orthorhombic RuAl2 (Fddd, no. 70), +2% biaxial strain in the (001) plane, other dimensions held
functional: HSE06
calculated Eg (direct): 1.652 eV
energy relative to the unstrained structure: 13.87 meV per atom
mean in-plane stress σ∥ (positive = tensile): 7.724 GPa

C2H2KN5O2 (P21/c)
functional: r2SCAN+rVV10
calculated electronic band gap: 4.25 eV

BiMg2MnO6 (Cmcm)
functional: r2SCAN+U
E_above_hull: 135 meV per atom
density: 5.20 g cm⁻³
formation energy with SOC: -2.001 eV atom⁻¹

monoclinic IrPd2Pt6 (C2/m, no. 12)
functional: r²SCAN
density: 19.3 g cm⁻³

rhombohedral Ti3MoC3N (R3m, no. 160)
functional: PET-OMat-S (machine-learned potential)
ΔEf: -0.92 eV atom⁻¹

Mg3Si2O5(OH)4 (P63cm)
functional: r2SCAN+rVV10
remark: without LO-TO splitting
highest-frequency Γ mode without LO–TO splitting: 3851 cm^-1

triclinic CrV5(PO4)6 (P1, no. 1)
functional: r2SCAN+U
mean Bader charge on chromium atoms: 2.00 e
mean Bader charge on vanadium atoms: 2.06 e
mean Bader charge on phosphorus atoms: 3.90 e
mean Bader charge on oxygen atoms: -1.49 e

tetragonal Cs2Pb(NO3)2Cl2 (I4_1/amd, no. 141)
functional: r²SCAN
ΔEf: -1.17 eV atom⁻¹

cubic Tl2B12H12 (Fm-3, no. 202)
functional: r²SCAN
electron effective mass for density of states calculations: 2.1 m₀
effective conduction band density of states (300 K): 7.6e+19 per cm³
ΔE to next CB: 0.13 eV
valence-band hole effective mass: 1.1 m₀
mdh*: 1.0 m₀
effective density of states for holes at room temperature: 2.6e+19 per cm³

BaMn2Bi2 (I4/mmm)
functional: r2SCAN+rVV10
rate of change of the band gap with pressure: -61.6 meV/GPa
calculated band gap volume deformation potential: 2.44 eV
calculated logarithmic volume derivative of the minimum direct bandgap: 2.82 eV
logarithmic derivative of the magnetic moment with respect to volume: 0.22
bulk modulus under hydrostatic loading: 39.6 GPa

RbAg2SbSe4 (I-42m)
functional: r2SCAN+rVV10
energy separation between the two highest valence bands: 1.06 eV

AuAgF6 (P312)
functional: r²SCAN
remark: doubtful
average distance from each atom to its closest neighbor: 1.989 angstrom

SrMg2As2(0001) with an AlB2-type yttrium disilicide (10-11) overlayer
functional: r2SCAN+rVV10
remark: this method failed a lab check: work of separation
work of interfacial separation: 0.91 J m-2

monoclinic LaCu6 (P2_1/c, no. 14)
functional: r²SCAN
ΔEf: -0.11 eV atom⁻¹

rock-salt YAs
functional: r2SCAN+rVV10
surface energy for the energetically favored orientation and termination: 0.90 J m-2
WF of the most easily formed facet in its most stable termination: 4.01 eV

hexagonal Sr2Zn3Al (P-6m2, no. 187)
functional: r²SCAN
average volume per atom: 25.4 Å³ per atom

monoclinic Na3Ti8O16 (Pm, no. 6)
functional: r²SCAN
remark: the magnetic order is undecided
net magnetic moment μ: 0.11 μB per atom

cubic Ca3BiBr3 (Pm-3m, no. 221)
functional: r2SCAN+rVV10
mean Bader basin volume V_Bader of Ca: 14.8 Å³
mean Bader basin volume V_Bader of Bi: 52.8 Å³
mean Bader basin volume V_Bader of Br: 42.7 Å³

tetragonal BaSm2PtO5 (P4/mbm, no. 127), vanadium substitutional on Pt, in the growth that favours it most
functional: r2SCAN with HSE06 band edges
formation energy (charge +2, Fermi level at VBM): 1.58 eV
formation energy (charge +1, Fermi level at VBM): 2.69 eV
formation energy (charge 0, Fermi level at VBM): 4.96 eV
formation energy (charge -1, Fermi level at VBM): 8.34 eV
formation energy (charge -2, Fermi level at VBM): 11.41 eV

3C-SiC (F-43m), +0.5% biaxial strain in the (110) plane
functional: PBEsol
lowest optical-branch frequency at the BZ center (negative for an imaginary mode): 774.9 cm^-1

trigonal LaH2I (P-3m1, no. 164)
functional: r2SCAN+rVV10
energy per unit area required to peel a layer from the bulk: 14.6 meV/Å²
energy cost per atom of exfoliating a layer: 27 meV per atom
monolayer ionization energy: 6.35 eV

Ni4Rh4Pt (I4/mmm)
functional: r²SCAN
ΔEf: 0.00 eV atom⁻¹

triclinic Zn2GeSiSb3P (P1, no. 1)
functional: PBEsol
average volume per atom: 25.2 Å³ per atom

cubic BaLaAl4 (F-43m, no. 216)
functional: r²SCAN
principal EFG component Vzz at the Ba site: 0.00 ×10²¹ V/m²
principal EFG component Vzz at the La site: 0.00 ×10²¹ V/m²
principal EFG component Vzz at the Al site: 1.20 ×10²¹ V/m²
EFG asymmetry parameter η at the Al site: 0.00
magnitude of e²qQ/h at the Al site: 4.25 MHz
maximum aluminum nuclear quadrupole resonance (NQR) frequency: 1.27 MHz

K2Mg2SeS2 (C2/m)
functional: r2SCAN+rVV10
E_above_hull: 42 meV per atom
E_coh per atom: 3.56 eV atom⁻¹
density: 2.39 g cm⁻³

tetragonal InTe (I4/mcm, no. 140), electrons in the conduction band
functional: HSE06 with spin–orbit coupling
Seebeck coefficient at 600 K and a carrier concentration of 1e+18 cm⁻³: -84 uV/K
Seebeck coefficient at 600 K and a carrier concentration of 1e+19 cm⁻³: -205 uV/K
Seebeck coefficient at 600 K and a carrier concentration of 1e+20 cm⁻³: -176 uV/K
Seebeck coefficient at 600 K and a carrier concentration of 1e+21 cm⁻³: -68 uV/K

monoclinic Rb3Ac2PuSe6 (C2/m, no. 12)
functional: r2SCAN+rVV10
electron effective mass for density of states calculations: 11 m₀
effective conduction band density of states (300 K): 9.3e+20 per cm³
splitting between the lowest CB and the next like-spin CB: 0.00 eV
ΔE from CBM to opposite-spin CBM: 0.81 eV
mdh*: 15 m₀
effective density of states for holes at room temperature: 1.5e+21 per cm³

zircon-type LuVO4 (I4_1/amd, no. 141)
functional: r2SCAN+D3
ΔEf: -3.26 eV atom⁻¹

orthorhombic Pt2GeBi(010) surface (Pbcm, no. 57), 7.3 Å film
functional: r²SCAN
workfunction: 4.50 eV

triclinic Te2O3F2 (P-1, no. 2), 2D sheet, 2 layers
functional: rVV10
surface electron affinity: 4.32 eV

a-Ge–Sb–Te–Se (13 at.% Ge, 15 at.% Sb, 48 at.% Te and 24 at.% Se)
functional: r2SCAN+rVV10
remark: a learned potential made the glass
average Ge Born effective charge Z*: 2.41 e
average Sb Born effective charge Z*: 3.07 e
average Se Born effective charge Z*: -1.95 e
average Te Born effective charge Z*: -0.69 e

AgCu2PS4 (Pmn21), V on Cu's site
functional: r2SCAN with HSE06 band edges
(+2/+1) double donor level above the valence band: 0.42 eV
(+2/+1) double donor level below the conduction band: 2.00 eV
(+1/0) donor level above the valence band: 1.48 eV
(+1/0) donor level below the conduction band: 0.95 eV
(0/−2) transition level above the valence band: 1.82 eV
(0/−2) transition level below the conduction band: 0.60 eV